Task: estimate the DFT-r2SCAN result for tetragonal Bi1 Fe2 Pd9 (P4/mmm) (remark: another spin order may be lower).
Answer: total spin moment 9.30 μB/formula unit

Q: What does BEEF-vdW give for rhombohedral Bi1 Cl6 V1 (R3̄) (remark: another spin order may be lower)?
A: The total spin moment is 2.0 μB/formula unit.

Task: estimate the r2SCAN+rVV10 result for monoclinic B2 Ba2 Ca1 O6 (C2/m).
Answer: total spin moment 0.00 μB/formula unit

Q: What does PW91 give for trigonal Co1 Fe1 (P3̄m1) (remark: doubtful)?
A: The total spin moment is 0.00 μB/formula unit.

Task: estimate the r2SCAN+SOC result for trigonal CaFe₂As₂ (Ca122) (P3̄m1) (remark: not the ground state).
Answer: total spin moment 6.13 μB/formula unit

Q: What does DFT-r2SCAN give for tetragonal F7 K2 Rb1 V1 (P4/mbm) (remark: another spin order may be lower)?
A: The total spin moment is 1.00 μB/formula unit.

Task: estimate the DFT-r2SCAN result for trigonal La4 O15 Pb1 Ti4 (P3̄c1).
Answer: total spin moment 0.00 μB/formula unit

Task: estimate the HSEsol result for rhombohedral Be5 Mg1 N4 (R3m).
Answer: total spin moment 0.00 μB/formula unit

Task: estimate the DFT-r2SCAN result for tetragonal Co1 Fe2 Pd1 (P4/mmm) (remark: another spin order may be lower).
Answer: total spin moment 8.37 μB/formula unit

Q: What does PBE+U give for weberite Na₂CoGaF₇ (remark: another spin order may be lower)?
A: The total spin moment is 3.00 μB/formula unit.

Task: estimate the DFT-HSE06 result for triclinic Hf4 O13 Ta2 (P1).
Answer: total spin moment 0.00 μB/formula unit

Task: estimate the DFT-HSE06 result for monoclinic Al2 Ge3 O9 (P2/m).
Answer: total spin moment 0.00 μB/formula unit